{"compound": "RbAgI2", "space_group": "Cmcm", "method": "DFT-r2SCAN", "magnetic moment [μB/formula unit]": 0.00}
{"compound": "CrMnAlSb", "space_group": "P21", "method": "DFT-PBE", "remark": "another spin order may be lower", "total spin moment [μB per formula unit]": 3.06}
{"compound": "Tl2CuAlCl6", "space_group": "No. 146", "method": "r2SCAN+rVV10", "net magnetic moment [μB per formula unit]": 0.00}
{"compound": "Pb2FeTaO6", "space_group": "No. 87", "method": "r2SCAN+rVV10", "remark": "not the ground state", "magnetic moment per formula unit [μB]": 5.0}
{"compound": "ReCl3", "space_group": "No. 166", "method": "r2SCAN+rVV10", "net magnetic moment [μB per formula unit]": 0.00}
{"compound": "YMn9Si4", "space_group": "No. 140", "method": "DFT-r2SCAN", "total magnetic moment [μB/formula unit]": 0.00}
{"compound": "HoAlO3", "space_group": "Pnma", "method": "DFT-r2SCAN", "remark": "4f moments left out", "net moment per formula unit [μB]": 0.00}
{"compound": "Rb2CeThSe4", "space_group": "No. 10", "method": "r2SCAN+rVV10", "net magnetic moment [μB/formula unit]": 0.00}